r2SCAN meta-GGA predicts that Ti2Co3Si (space group R-3m, rhombohedral) has a volume of the conventional unit cell (hexagonal axes) of 217.4 Å³ and a number of formula units Z of 3.

PET-MAD-S 1.6 (machine-learned potential) predicts that ordered In0.5Al0.5As0.5Sb0.5 (space group P3m1, trigonal) has a volume of the conventional unit cell (4 atoms) of 115.7 Å³.